First-principles data

[MACE-MPA-0 (machine-learned potential)] Ga₄Co₅Mn [#123]: cell volume V (10 atoms) = 119.5 Å³, volume per atom = 11.95 Å³
[r2SCAN meta-GGA] Sr2Pd4BiSb [C2/c]: unit cell volume (Z = 4) = 773.9 Å³, volume per atom = 24.18 Å³